Computed values

When Li6VSe4Br3 (R3) is calculated with r2SCAN meta-GGA, the cell volume (hexagonal axes, Z = 3) is 1024 Å³. We ran r2SCAN meta-GGA on K₂SiGeH₆ (#6) and found that its unit-cell volume is 164.8 Å³ and its number of formula units Z is 1. We ran PBE+D3(BJ) on Mo3VS4Se4 (P3m1) and found that its unit cell volume (12 atoms) is 220.0 Å³. When Hf₂Zr₅N₇ (#12) is calculated with DFT (PBEsol), the unit-cell volume is 326.8 Å³ and the number of atoms in the cell is 28. We ran r2SCAN meta-GGA on Sc₃Co₂ (#164) and found that its volume of the unit cell (Z = 1) is 89.35 Å³. When RhSi (#14) is calculated with r2SCAN meta-GGA, the unit cell volume is 105.5 Å³ and the number of formula units Z is 4. We ran DFT-LDA on ZnSe2 (P63/mmc) and found that its unit-cell volume is 121.0 Å³ and its number of atoms in the cell is 6. We ran r2SCAN meta-GGA on VRh (#221) and found that its unit cell volume (2 atoms) is 27.85 Å³. We ran r2SCAN meta-GGA on TaMoW₄ (#12) and found that its unit-cell volume is 194.6 Å³ and its number of formula units Z is 2. We ran r2SCAN meta-GGA on La₂Ru₅Si₄ (#69) and found that its unit cell volume is 773.5 Å³ and its number of atoms in the cell is 44. When FeGa7(BAs4O16)(AsO4)5 (C2) is calculated with r2SCAN+U, the unit cell volume is 1452 Å³ and the number of formula units Z is 2. When NaInSb (#1) is calculated with PET-OMAD-S (machine-learned potential), the cell volume is 182.0 Å³ and the number of atoms in the cell is 6. We ran r2SCAN meta-GGA on CaY₂Pd₂ (#12) and found that its unit cell volume is 512.8 Å³ and its number of formula units Z is 4. When Ga₂LaYO₆ (#155) is calculated with MACE-MPA-0 (machine-learned potential), the unit cell volume (hexagonal axes) is 353.5 Å³ and the number of atoms in the cell is 30. When Cr2MnP (I-42m) is calculated with DFT (PBE), the cell volume (Z = 8) is 364.8 Å³ and the volume per atom is 11.40 Å³. When Al₃InPAs₃ (#8) is calculated with r2SCAN meta-GGA, the volume of the conventional unit cell is 301.5 Å³, the number of formula units Z is 2 and the volume per atom is 18.84 Å³.